| Formula | Space group | Functional | Result |
|---|---|---|---|
| SnTiS4 | P-3m1 | r²SCAN+rVV10 | cell volume 127.7 Å³; number of formula units Z 1 |
| AlCs2H4F | P4/mmm | DFT-PBEsol | cell volume (8 atoms) 154.8 Å³; volume per atom 19.36 Å³ |
| ZnHgMgTe3 | P3m1 | DFT-PBEsol | cell volume (6 atoms) 152.3 Å³; volume per atom 25.39 Å³ |
| WNaF6 | Fm-3m | DFT-r2SCAN | cell volume (32 atoms) 571.4 Å³ |
| Hg3Sb | Fm-3m | PET-OMAD-S (machine-learned potential) | cell volume (16 atoms) 384.0 Å³ |
| MoCoNiCu | I-4m2 | PET-OMAD-S (machine-learned potential) | cell volume 93.00 Å³; number of formula units Z 2 |
| PaLi3Se4 | P2/c | r²SCAN+rVV10 | cell volume 348.3 Å³; number of atoms in the cell 16 |
| AgNa2Cl3 | C2/m | MACE-MPA-0 (machine-learned potential) | cell volume (12 atoms) 274.0 Å³ |
| Mo3AsP2 | R32 | SevenNet-l3i5 (machine-learned potential) | cell volume (hexagonal axes) 274.2 Å³; number of atoms in the cell 18; volume per atom 15.24 Å³ |
| Ti2TaWC4 | P2/m | DFT-r2SCAN | cell volume (Z = 1) 83.27 Å³ |
| CsCl-type InLa | Pm-3m | optB88-vdW | cell volume 62.04 Å³; number of formula units Z 1 |
| MoCoLiO4 | P4122 | PBE+U | cell volume 314.2 Å³; number of atoms in the cell 28; volume per atom 11.22 Å³ |
| AlHf3B8 | P6/mmm | DFT-r2SCAN | cell volume 114.7 Å³; number of atoms in the cell 12 |
| Zn2AlSbSe2 | P3m1 | r²SCAN+rVV10 | cell volume 148.5 Å³; number of atoms in the cell 6; volume per atom 24.75 Å³ |
| SnPbTa6 | Pm-3 | PET-OMAD-S (machine-learned potential) | cell volume (Z = 1) 147.0 Å³; volume per atom 18.38 Å³ |
| AlB7N8 | Imm2 | PBE+D3(BJ) | cell volume 303.0 Å³; number of atoms in the cell 32; volume per atom 9.470 Å³ |
| Sn3Te2Se | P-3m1 | r²SCAN+rVV10 | cell volume 179.4 Å³; number of formula units Z 1 |
| Se | C2 | DFT-PBE | cell volume (6 atoms) 179.2 Å³; volume per atom 29.86 Å³ |
| Sn2SiGe5 | Cm | DFT-PBE | cell volume 422.4 Å³; number of formula units Z 2 |
| Sc3SnN2 | P63/mmc | DFT-r2SCAN | cell volume (12 atoms) 180.0 Å³ |
| ordered K2Na0.25Li0.75P | Imm2 | DFT-PBEsol | cell volume (32 atoms) 885.4 Å³ |
| WCrMo | P-4m2 | DFT-PBEsol | cell volume (Z = 4) 175.3 Å³ |
| Ni2Pt2SrBa | Imm2 | r²SCAN+rVV10 | cell volume 223.3 Å³; number of formula units Z 2 |
| RbYTe2 | R-3m | DFT-r2SCAN | cell volume (hexagonal axes) 451.3 Å³; number of atoms in the cell 12; volume per atom 37.61 Å³ |